Simulation summary

SrMnOSe (P2_1/m)
functional: DFT-r2SCAN
Mn 3d orbital occupancy per atom: 5.4
Mn 3d-band center vs. VBM (occupied states): -2.42 eV
O 2p orbital occupancy per atom: 5.3
O 2p-band center vs. VBM (occupied states): -2.70 eV
Se 4p orbital occupancy per atom: 5.1
Se 4p-band center vs. VBM (occupied states): -2.80 eV

SrCa3S4 (Cmmm)
functional: DFT-r2SCAN
ωLO,max: 336 cm-1

Ba2AuScO4 (P4/mmm)
functional: DFT-r2SCAN
magnitude of e²qQ/h at the Sc site: 35.9 MHz
position of the highest-frequency peak in the scandium NQR spectrum: 7.69 MHz

Li3CaCoN3 (R-3)
functional: DFT-r2SCAN
net magnetic moment μ: 0.50 μ_B/atom

C7H5N5 (P2_1/m)
functional: DFT-HSE06
calculated energy band gap: 4.33 eV

63.9Ta2O5·27.9TiO2·8.2SiO2 glass
functional: DFT-r2SCAN
remark: a learned potential made the glass
static dielectric constant ε0: 18.932

open-framework Si (Si24), uniaxial strain ε = -0.8% along [010]
functional: BEEF-vdW
lowest ω_opt(Γ) (< 0 if imaginary): 54.53 cm-1

orthorhombic Nd2NiO4 (Cmce)
functional: r²SCAN+U
energy offset ΔE to the next same-spin valence band: 0.83 eV

Sc17RuTaMo2O36 (P1)
functional: DFT-r2SCAN
remark: the magnetic order is undecided
site magnetic moment (max.): 1.17 μ_B
μ0M: 0.04 T
FM stabilisation energy against the most favourable competing order: 0.0 meV per magnetic atom

C2H9GaN2 (Cc)
functional: r²SCAN+rVV10
ΔEf: -0.07 eV atom⁻¹

Mn2HfTiO6 (R3)
functional: r²SCAN+U
magnitude of e²qQ/h at the Ti site: 7.65 MHz
position of the highest-frequency peak in the titanium NQR spectrum: 1.64 MHz

monoclinic Y2MoO6(010)/hexagonal WS2(0001) heterointerface
functional: r²SCAN+rVV10 with HSE06 band edges
valence band step from WS2 to Y2MoO6: -2.25 eV
conduction band step from WS2 to Y2MoO6: -0.419 eV